First-principles data

- SrAg3Ge2 (#12): DFT-r2SCAN ⟨q_Bader⟩(Sr) 1.41 e, ⟨q_Bader⟩(Ag) -0.17 e, ⟨q_Bader⟩(Ge) -0.45 e
- LuTaO4 (#14), neutral Ta self-interstitial, 48-atom supercell: DFT-PBEsol total spin magnetic moment of the cell 0.992 μ_B, largest atomic spin magnetic moment 0.172 μ_B